Computed values

Task: estimate the PBEsol result for Y3LiAl3Ge2 (P-62m).
Answer: volume of the conventional unit cell (Z = 1) 175.6 Å³

Q: What does r2SCAN give for GaMo3Se3 (P6_3/m)?
A: The volume of the conventional unit cell (Z = 2) is 299.5 Å³.

Task: estimate the EAM (force field) result for FePtNi6 (P4/mmm).
Answer: volume of the conventional unit cell 89.48 Å³, number of atoms in the cell 8 and volume per atom 11.19 Å³

Task: estimate the HSE12 result for CdHg3Tl4Cl4 (I-42m).
Answer: volume of the conventional unit cell 755.8 Å³, number of formula units Z 2 and volume per atom 31.49 Å³

Q: What does r2SCAN give for Sc5Ni4Al (P4/mmm)?
A: The volume of the conventional unit cell is 163.5 Å³ and the number of formula units Z is 1.

Task: estimate the LDA result for InGa3P4 (P3m1).
Answer: volume of the conventional unit cell 335.3 Å³, number of atoms in the cell 16 and volume per atom 20.95 Å³

Task: estimate the r2SCAN result for Ag16Cd7TcSi8O32 (P1).
Answer: volume of the conventional unit cell (Z = 1) 858.9 Å³

Q: What does PBE give for CoPt2 (I4/mcm)?
A: The volume of the conventional unit cell (12 atoms) is 175.0 Å³.

Q: What does r2SCAN+rVV10 give for RbGaSnTe4 (I222)?
A: The volume of the conventional unit cell (14 atoms) is 540.8 Å³.

Task: estimate the PBEsol result for HfTiN2 (I41/amd).
Answer: volume of the conventional unit cell (16 atoms) 167.3 Å³ and volume per atom 10.46 Å³

Q: What does r2SCAN give for HfGeTe (P4/nmm)?
A: The volume of the conventional unit cell is 128.8 Å³ and the number of atoms in the cell is 6.

Q: What does PET-OMAD-S (machine-learned potential) give for Co3NiSi8 (Pm-3m)?
A: The volume of the conventional unit cell is 150.7 Å³, the number of formula units Z is 1 and the volume per atom is 12.56 Å³.

Q: What does vdW-DF-C09 give for AlGaMgO4 (R3m)?
A: The volume of the conventional unit cell (hexagonal axes, Z = 3) is 220.5 Å³.

Task: estimate the r2SCAN result for Y4CaCdSe8 (F-43m).
Answer: volume of the conventional unit cell 1669 Å³ and number of atoms in the cell 56

Task: estimate the PET-OMAD-S (machine-learned potential) result for A15 Nb3Si.
Answer: volume of the conventional unit cell (8 atoms) 129.7 Å³

Task: estimate the r2SCAN+U result for Na2Mn2Cl7 (C2/m).
Answer: volume of the conventional unit cell (22 atoms) 524.9 Å³

Q: What does r2SCAN give for YbSnO3 (R-3)?
A: The volume of the conventional unit cell (hexagonal axes, Z = 6) is 410.4 Å³.

Task: estimate the r2SCAN result for Sr2IrSi3 (P6/mmm).
Answer: volume of the conventional unit cell 277.0 Å³ and number of atoms in the cell 12

Task: estimate the PET-MAD-S 1.6 (machine-learned potential) result for MoWS6 (P4mm) (remark: doubtful: it relaxed to a cell whose proportions differ from the given one's by over 8%).
Answer: volume of the conventional unit cell 224.9 Å³ and number of formula units Z 1

Q: What does r2SCAN give for NdZnAl (P-62m)?
A: The volume of the conventional unit cell (9 atoms) is 196.0 Å³.

Q: What does PBEsol give for CrB-type HfAl (Cmcm)?
A: The volume of the conventional unit cell is 147.9 Å³ and the number of formula units Z is 4.

Q: What does PBE give for SnGe4Si (P3m1)?
A: The volume of the conventional unit cell (Z = 1) is 152.3 Å³.

Task: estimate the r2SCAN result for U2SeS (R-3m).
Answer: volume of the conventional unit cell (hexagonal axes) 284.2 Å³, number of atoms in the cell 12 and volume per atom 23.68 Å³

Q: What does PBEsol give for zinc-blende mercury telluride?
A: The volume of the conventional unit cell (Z = 4) is 276.9 Å³.